Simulation summary

r²SCAN predicts that L12 Ni3Ge has a ħΩ_p of 1.9 eV, a Fermi velocity v_F (rms) of 0.16 ×10⁶ m/s, a ħω_ln of 16 meV, a ħω̄_2 of 20 meV, an EPC constant λ × second moment of the phonon energy ⟨ω²⟩ of 47 meV² and a λ-weighted median phonon energy of 19 meV. r²SCAN predicts that Cu2 Zn4 Zr3 [Cccm] has a plasma energy ħω_p of 3.83 eV, an rms Fermi velocity ⟨v_F²⟩^(1/2) of 3.62 ×10⁵ m/s, a ρ_0 × λ of 12.9 ×10⁻¹⁶ Ω m², a minimum plasma frequency of 3.03 eV, a highest plasma frequency ω_p in any direction of 5.03 eV and a ρλ along the most favorable axis of 7.86 ×10⁻¹⁶ Ω m². GGA-PBEsol gives Mo1 Nb1 V6 [Amm2] a lowest zone-center optical phonon frequency (negative if imaginary) of 152.8 cm^-1, an e-ph coupling constant of 1.050 and an electronic mean free path ℓ at 300 K of 1.949 nm. r²SCAN gives Ge2 Pt2 U1 [P4/nmm] an average U Bader charge of 1.72 e, an average Pt Bader charge of -1.16 e and an average Ge Bader charge of 0.30 e. r²SCAN gives Co1 Hf4 N2 [Cmcm] a magnitude of the Co spin magnetic moment with spin-orbit coupling of 0.79 μB. r2SCAN with spin–orbit coupling predicts that Ni12 Pt1 Sb3 [P4/mmm] has a net spin magnetization of 0.11 T. GGA-PBEsol predicts that Sc2NbMo2C4H [R-3m] (remark: the magnetic order is undecided) has a maximum on-site magnetic moment of 0.05 μB, a saturation magnetization of 0.04 T, a modulus of the electron spin polarization P(E_F) of 25 % and a magnetic energy difference ΔE = E_other − E_FM (lowest-energy other order) of 3 meV per magnetic atom. r²SCAN gives Be1 S4 Zn3 [R3m] (300 K) a median mean free path Λ of thermal energy carriers of 160 nm, a median v_g of heat-carrying phonons of 2.9 km/s and a median lifetime of heat-carrying phonons of 50 ps. r2SCAN, harmonic predicts that Cu3Sn [P63/mmc] has a r2SCAN frequency of the lowest optical mode at Γ (negative values denote imaginary frequencies) of 87 cm^-1, a frequency of the top phonon branch at Γ at the r2SCAN level, ignoring LO-TO splitting of 221 cm^-1, a r2SCAN frequency of the softest cell-doubling mode (imaginary shown as negative) of 44 cm^-1, a r2SCAN most negative phonon frequency (0 if no imaginary modes) of 0 cm^-1, a highest r2SCAN phonon frequency of 221 cm^-1 and a mean phonon wavenumber at the r²SCAN level of 133 cm^-1. rMS-RPBEl predicts that Ge2 Hf1 Ti2 Zr1 [P4mm] (m/n superlattice, m = 1, n = 1) (remark: doubtful: it includes the strain energy of another functional's geometry) has an E_f of -0.75 eV atom⁻¹. r2SCAN+rVV10 predicts that Ag3 Cl1 I2 [P3m1] has an electron eff. mass (ab plane) of 0.27 m0 and a conduction-band effective mass along c of 0.23 m0. r2SCAN+rVV10 gives a film of MgO(100) on YSF(10-10) a work of separation (WoS) of 0.47 J m⁻², a shortest interfacial contact distance of 2.11 angstrom and an interfacial dipole of -0.58 eV. HSE predicts that Cl5 K1 Mn1 Pb1 [C2/c] has a maximum absolute local magnetic moment on Mn (atomic-sphere integration) of 4.35 μB. CAM-B3LYP gives Mg1 O4 Sn3 [Pmm2] a computed minimum vertical band gap of 5.162 eV. r²SCAN gives B2 Fr1 Li5 O6 [C2/c] an E_f of -2.36 eV atom⁻¹. r2SCAN+rVV10 gives Rb1 Se5 Tl1 [Cm] an E_f of -0.45 eV atom⁻¹.